DFT results

BaSi2P2 (P42mc, No. 105) was studied in DFT (r2SCAN), where its bulk modulus equals 62 GPa.
Ba4SrFeOs2O12 (C2/m) was studied in r2SCAN+U, where its bulk modulus equals 90 GPa.
C4H8ClLiO2 (P212121) was studied in r2SCAN+rVV10, where its bulk modulus equals 14 GPa.
Within DFT (r2SCAN), La2IrPd3Ge4 (P-4m2) is found to have a bulk modulus of 124 GPa.